r2SCAN run on monoclinic LaMg2O6Ta (Pc, No. 7) finished: conventional cell volume (20 atoms) = 237.4 Å³
PBE+U run on hexagonal Ni4O7Si (P63, No. 173) finished: conventional cell volume = 244.1 Å³, number of formula units Z = 2
PBEsol run on monoclinic Al2Co4Nb3Ni2Ti (Cm, No. 8) finished: cell volume V (Z = 2) = 309.5 Å³
PBEsol run on MgZn2Se2Te (Cm) finished: volume of the conventional unit cell = 306.2 Å³, number of formula units Z = 2, volume per atom = 25.52 Å³
PBEsol run on rhombohedral HgO2Sc (R-3m, No. 166) finished: cell volume V (hexagonal axes) = 174.2 Å³, number of atoms in the cell = 12
GFN1-xTB (tight binding) run on tetragonal Pb4Se4TeZn (I4/m, No. 87) finished: unit cell volume (20 atoms) = 530.9 Å³
r²SCAN+SOC run on triclinic CdP3SbSi2Zn (P1, No. 1) finished: unit cell volume = 176.0 Å³, number of formula units Z = 1
PET-OMAD-S (machine-learned potential) run on hexagonal Mg6S5Se (P-62m, No. 189) finished: volume of the conventional unit cell (12 atoms) = 215.8 Å³
r2SCAN run on orthorhombic Si6Ti2V (C222, No. 21) finished: volume of the conventional unit cell = 242.2 Å³, number of atoms in the cell = 18
r2SCAN run on tetragonal Au4Cu7IrPt20 (P4/mmm, No. 123) finished: cell volume (Z = 1) = 472.6 Å³, volume per atom = 14.77 Å³
PBEsol run on orthorhombic C3Nb2Ta (Immm, No. 71) finished: unit cell volume = 132.5 Å³, number of atoms in the cell = 12
SevenNet-0 (machine-learned potential) run on cubic manganese diselenide (MnSe2) (Pa-3, No. 205) finished: volume of the unit cell = 211.9 Å³, number of atoms in the cell = 12